r2SCAN meta-GGA predicts that a Pt2Si contact to BP(001) has a specific interfacial energy of 1.37 J m⁻².
r²SCAN with HSE06 band edges gives crystalline Ta3Pt on amorphous HfSiO4 with 4.5 O/nm² between them (remark: a learned potential made the glass; doubtful) a φBp of 4.221 eV.
HSE06 hybrid DFT gives a vacant Si site in zircon-type HfSiO4 (remark: v_Si(-4) may not be converged; v_Si can rearrange into a lower defect) a (-/4-) charge transition level above the VBM of 3.04 eV and a (-/4-) charge transition level below the CBM of 4.20 eV.
r2SCAN meta-GGA gives the (0001) surface of TaRu3 (P-6m2) (ending in Ru over Ru and Ru) a workfunction of 5.0 eV.
r²SCAN+U+rVV10 predicts that NiZnSb2O5 (P-1, no. 2) has an energy relative to competing phases of 67 meV per atom.
GFN1-xTB (tight binding) gives TiS (P-6m2, no. 187) ([1-100]–[0001] shear strain: +2.25%) a theoretical VBM–CBM gap of 0.0 eV.
r²SCAN+rVV10 gives Al5Pt2Ti (P2/m, no. 10) an average volume per atom of 15 Å³ per atom.
r2SCAN meta-GGA predicts that SrGe4O9 (P321, no. 150) has a compression modulus of 100 GPa.
r²SCAN+rVV10 with HSE06 band edges predicts that Ge vacancy in monoclinic GeP (C2/m) (site 4i at 0.25 0 0.71, in the growth that favours it most) (remark: further charges may be stable) has a formation energy in the -1 charge state with the Fermi level at the valence band maximum of 1.60 eV and a formation energy in the -2 charge state with the Fermi level at the valence band maximum of 2.32 eV.
MVS gives Zn5SeTe4 (R-3m, no. 166) (remark: doubtful) a D(E) averaged from about 0.2 eV below to about 0.2 eV above EF of 0.285 states/eV per atom.
r²SCAN+rVV10 gives Cs2CeBi2Se6 (C2/m) a formation energy from the elements of -1.2 eV atom⁻¹.
r2SCAN meta-GGA gives Na2Cu2Si4O11·2H2O (P-1) a compression modulus of 71 GPa.
r2SCAN meta-GGA predicts that VRh2Ge (I4/mmm, no. 139) has a 4p-projected electron count per Ge site in the occupied bands of 2.9 and an occupied Ge 4p band centre relative to EF of -4.52 eV.
r²SCAN+U predicts that Mg7Mn5O12 (P3m1) has an energy above the hull (EAH) of 16 meV per atom and a D_calc of 4.41 g cm⁻³.
r2SCAN meta-GGA gives Pu2Na2KO7 (Cmcm, no. 63) a 300 K effective density of valence-band states NV of 2.6e+20 cm⁻³, a VB1–VB2 splitting in the spin channel of the VBM of 0.00 eV and a ΔE to VB top of opposite spin of 1.15 eV.
r²SCAN+rVV10 gives U3Na4S8 (R-3m, no. 166) an energy above the hull (EAH) of 75 meV per atom, a cohesive energy (E_coh) of 4.78 eV atom⁻¹, a D_calc of 4.50 g cm⁻³ and a spin-orbit-corrected formation energy per atom of -1.643 eV atom⁻¹.
EAM (force field) predicts that CuCo3NiTa (R3m, no. 160) has a highest Gamma-point phonon wavenumber of the calculated cell of 457.1 cm⁻¹ and a ΔE_mix vs. F-43m TaNiCu4 and F-43m TaNiCo4 of 7.574 meV per atom.
BEEF-vdW predicts that NiIr (Pmmn, no. 59) has a D(E) averaged from about 0.2 eV below to about 0.2 eV above EF of 1.344 states/eV per atom and an average Fermi velocity of 2.648 10⁵ m/s.
DFT (PBEsol) predicts that In3SeS (P2/m, no. 10) has a minimum optical phonon frequency ω_min at the Γ point (imaginary modes negative) of 43.07 cm⁻¹.
r²SCAN + SOC gives holes in Ga4BiAs3 (Amm2) (remark: The undoped crystal's own electrons and holes change the coefficient by 10 μV/K or more up to 10¹⁹ per cm³ at 300 K, up to 10²⁰ at 600 K and up to 10²⁰ at 900 K, and the second set's often at heavier doping and lower temperature too. Those values, of which some even have their sign reversed, hang on the overlap, and on giving electrons and holes the same relaxation time. r2SCAN can close a real gap. HSE06 gives these bands a gap of 0.04 eV) a maximum power factor divided by relaxation time at 300 K of 5.2 ×10¹⁰ W/(m K² s), a maximum power factor divided by relaxation time at 600 K of 9.9 ×10¹⁰ W/(m K² s) and a maximum power factor divided by relaxation time at 900 K of 16 ×10¹⁰ W/(m K² s).
r²SCAN+rVV10 predicts that PdPoI2 (P2_1/m, no. 11) has an energy above the hull (EAH) of 0.0 meV per atom, a cohesive energy (E_coh) of 2.75 eV atom⁻¹, a D_calc of 7.41 g cm⁻³ and a spin-orbit-corrected formation energy per atom of -0.260 eV atom⁻¹.
GFN1-xTB (tight binding) predicts that Sn7Ge4Si (P3m1, no. 156) has a minimum optical phonon frequency ω_min at the Γ point (imaginary modes negative) of 19.14 cm⁻¹.
r2SCAN meta-GGA predicts that SnNiSrAs (Cmcm, no. 63) has a R(450 nm) of 42 %, a R(550 nm) of 50 %, a R(633 nm) of 48 % and a R(650 nm) of 48 %.
HSE06 hybrid DFT gives In2ZnCu2Se4S (Cm, no. 8) a theoretical VBM–CBM gap of 1.0 eV.
HSE06 hybrid DFT gives Zn substituting for Tl (site 1 of 2) in TlRbBr3 (R-3, no. 148) (1 out of 6) (remark: doubtful: it includes the strain energy of another functional's geometry) a ΔE_sub of 0.2 eV.
PET-MAD-S 1.6 (machine-learned potential) predicts that Ga5PAs4 (Imm2, no. 44) has an average volume per atom of 22 Å³ per atom.
r2SCAN meta-GGA gives Ta4CN3 (Pm-3m) an average volume per atom of 11 Å³ per atom.
r2SCAN meta-GGA predicts that AlInSr (Pnma, no. 62) has a plasma energy ħω_p of 2.56 eV, a root-mean-square Fermi velocity of 5.68 ×10⁵ m/s, a bulk resistivity × electron mean free path of 46.0 ×10⁻¹⁶ Ω m², a minimum plasma energy ħω_p of 2.07 eV, a max. plasma freq. of 3.16 eV and a ρ0λ along the best axis of 32.9 ×10⁻¹⁶ Ω m².
HSE06 hybrid DFT gives Na5I4Cl (I4/mmm, no. 139) a theoretical min. direct gap of 4.78 eV, a theoretical energy gap including spin-orbit interaction of 4.41 eV and a theoretical Eg^dir (with SOC) of 4.41 eV.
HSE06 + SOC predicts that mobile electrons in Hf4Ca4O11 (Pm, no. 6) has a thermopower S with 1e+18 carriers/cm³ at 600 K of -596 uV/K, a thermopower S with 1e+19 carriers/cm³ at 600 K of -399 uV/K, a thermopower S with 1e+20 carriers/cm³ at 600 K of -210 uV/K and a thermopower S with 1e+21 carriers/cm³ at 600 K of -78 uV/K.
r²SCAN+U predicts that CsFeS2O8 (P-3, no. 147) has a maximum spin moment within an atomic sphere of 4.08 μB.
r²SCAN with HSE06 band edges gives Ba substituting for Rb in Rb2In2Te6O16 (P-1, no. 2) an unpaired electron count at charge +1 of 0.00, an unpaired electron count at charge 0 of 1 and an unpaired electron count at charge -1 of 0.00.